Calculated properties

Mg2HgTe3 (space group Imm2), temperature: 600, bands: hse06, carriers: holes, doping: 19
functional: r2SCAN's bands fitted to HSE06's (with spin-orbit coupling)
bandgap of the input band structure (HSE06 with SOC): 1.78 eV

Mg3BiN (space group Pm-3m), temperature: 600, bands: hse06, carriers: holes, doping: 19
functional: r2SCAN's bands fitted to HSE06's (with spin-orbit coupling)
bandgap of the input band structure (HSE06 with SOC): 0.82 eV